Calculated properties

Q: What does r²SCAN give for tetragonal Ba4Zn5Al [I4mm, no. 107]?
A: The E_above_hull is 98 meV per atom, the cohesive energy of the solid is 2.04 eV per atom, the density of states at the Fermi energy is 0.45 per eV per atom, the bare electronic specific heat coefficient γ is 10.5 mJ/(mol K²) and the density is 4.64 g/cm^3.

Q: What does r²SCAN give for the AgIn2 phase?
A: The volume change relative to the constituent elements is -3.84 %, the formation energy (E_form) is -12.63 kJ/mol, the reaction energy for formation from competing phases is -4.8 kJ/mol, the modulus of elasticity in tension is 51.0 GPa, the modulus of hydrostatic compression is 61 GPa and the shear modulus (μ) is 19 GPa.

Q: What does r²SCAN give for tetragonal MnPd9In2 [P4/mmm, no. 123]?
A: The E_above_hull is 22 meV per atom, the cohesive energy of the solid is 4.18 eV per atom, the density of states at the Fermi energy is 0.66 per eV per atom, the bare electronic specific heat coefficient γ is 18.6 mJ/(mol K²) and the density is 11.03 g/cm^3.

Task: estimate the r²SCAN result for tetragonal CaPt3P [P4/nmm, no. 129].
Answer: constant-volume heat capacity (Cv, 50 K) 50.5 J/(mol K), constant-volume heat capacity (Cv, 100 K) 84.5 J/(mol K), constant-volume heat capacity (Cv, 200 K) 109.0 J/(mol K), constant-volume heat capacity (Cv, 298 K) 116.5 J/(mol K), constant-volume heat capacity (Cv, 600 K) 122.5 J/(mol K) and constant-volume heat capacity (Cv, 1000 K) 124.0 J/(mol K)

Q: What does r2SCAN+rVV10 give for triclinic RuIrTe6 [P-1, no. 2]?
A: The E_above_hull is 91 meV per atom, the cohesive energy of the solid is 3.87 eV per atom, the density of states at the Fermi energy is 0.44 per eV per atom, the bare electronic specific heat coefficient γ is 8.32 mJ/(mol K²), the density is 8.77 g/cm^3 and the ΔH_f (incl. SOC) is -0.200 eV per atom.

Q: What does PBEsol+DMFT give for trigonal CoPt2Cu2 [P-3m1, no. 164]?
A: The electronic specific heat coefficient is 88.15 mJ/(mol K²).

Q: What does r²SCAN give for LaNi2Cu4 [I4/mmm]?
A: The E_above_hull is 102 meV per atom, the cohesive energy of the solid is 4.19 eV per atom, the density of states at the Fermi energy is 0.44 per eV per atom, the bare electronic specific heat coefficient γ is 7.35 mJ/(mol K²) and the density is 8.61 g/cm^3.

Task: estimate the PBEsol+DMFT result for PdPtSi [F-43m].
Answer: electronic specific heat coefficient 3.216 mJ/(mol K²)